Simulation summary

At the r2SCAN+U ΔSCF, scaled to measurement level, Ba5B3O9Br in C222_1 shows an estimated E_abs (Ce³⁺, lowest 4f→5d) of 3.45 eV.

At the r2SCAN+U ΔSCF, scaled to measurement level, Al2CaLi2O2N2 in P4_2/m shows an estimated E_abs (Ce³⁺, lowest 4f→5d) of 2.51 eV.

According to r2SCAN+U ΔSCF, scaled to measurement, β-Y2Si2O7 in C2/m has an estimated E_abs (Ce³⁺, lowest 4f→5d) of 3.52 eV.

According to r2SCAN+U ΔSCF, scaled to measurement, GdLiSi2N4 in Pc has an estimated E_abs (Ce³⁺, lowest 4f→5d) of 3.03 eV.